Simulation summary

| formula | symmetry | theory | remark | result |
|---|---|---|---|---|
| trigonal Al7InN8 | P3m1, #156 | MACE-MPA-0+D3(BJ) (machine-learned potential) | - | unit cell volume (16 atoms) 176.2 Å³ |
| triclinic Ca2CuWO6 | P-1, #2 | r2SCANh | - | unit cell volume 232.0 Å³; number of formula units Z 2; volume per atom 11.60 Å³ |
| VCrC | P3m1 | AM05 | - | unit cell volume (3 atoms) 29.94 Å³ |
| triclinic PtWCl6 | P-1, #2 | r2SCAN+rVV10 | - | unit cell volume (Z = 2) 389.8 Å³; volume per atom 24.36 Å³ |
| rhombohedral Cd7S4Se3 | R3m, #160 | PBEsol+D3(BJ) | - | unit cell volume (hexagonal axes, 42 atoms) 1056 Å³ |
| hexagonal cesium trifluorozincate | P63/mmc, #194 | r²SCAN | - | unit cell volume 468.3 Å³; number of formula units Z 6 |
| tetragonal NiCu2 | I4/mmm, #139 | optPBE-vdW | - | unit cell volume 70.09 Å³; number of atoms in the cell 6 |
| rhombohedral Sr3Fe2O8 | R-3m, #166 | r²SCAN | - | unit cell volume (hexagonal axes) 529.6 Å³; number of formula units Z 3; volume per atom 13.58 Å³ |
| trigonal CsKSeS | P3m1, #156 | PET-MAD-S 1.6 (machine-learned potential) | - | unit cell volume 151.1 Å³; number of atoms in the cell 4 |
| tetragonal ScAgTe2 | P-421m, #113 | r²SCAN | - | unit cell volume 215.3 Å³; number of formula units Z 2; volume per atom 26.92 Å³ |
| cubic Ce3InO | Pm-3m, #221 | r2SCAN+rVV10 | doubtful | unit cell volume 120.8 Å³; number of atoms in the cell 5 |
| trigonal NbSi4C5 | P3m1, #156 | GFN1-xTB (tight binding) | - | unit cell volume (Z = 1) 117.8 Å³ |
| chalcopyrite copper indium ditelluride | - | rev-vdW-DF2 | - | unit cell volume 490.6 Å³; number of atoms in the cell 16; volume per atom 30.66 Å³ |
| tetragonal In2Ga2BAs5 | I-4m2, #119 | PET-MAD-S 1.6+D3(BJ) (machine-learned potential) | - | unit cell volume (Z = 2) 449.7 Å³; volume per atom 22.49 Å³ |
| FePdAs2Se2 | P21 | r²SCAN | - | unit cell volume 205.8 Å³; number of atoms in the cell 12 |
| Mg4CdS5 | Cmc21 | r²SCAN | - | unit cell volume (40 atoms) 927.6 Å³ |
| orthorhombic germanium(IV) oxide | Pbca, #61 | GGA-PBEsol | - | unit cell volume (Z = 8) 235.3 Å³ |
| 2H-tungsten(IV) sulfide | P63/mmc, #194 | LDA | - | unit cell volume (6 atoms) 103.2 Å³ |
| rhombohedral Ga2Al2PAs3 | R3m, #160 | LDA | - | unit cell volume (hexagonal axes) 516.7 Å³; number of formula units Z 3 |
| tetragonal W2Co5Al3 | I4/m, #87 | r²SCAN | - | unit cell volume (40 atoms) 496.0 Å³ |
| orthorhombic CuAl3Ga2O8 | Imm2, #44 | MACE-MPA-0 (machine-learned potential) | - | unit cell volume (28 atoms) 280.7 Å³ |
| trigonal Ni3Cu2Al | P-3m1, #164 | r²SCAN | - | unit cell volume (12 atoms) 133.5 Å³; volume per atom 11.13 Å³ |
| rhombohedral SiGe9 | R3m, #160 | GGA-PBEsol | - | unit cell volume (hexagonal axes) 675.2 Å³; number of atoms in the cell 30 |
| cubic Cd4TeO3 | P-43m, #215 | PET-OMat-S (machine-learned potential) | - | unit cell volume (Z = 1) 166.2 Å³ |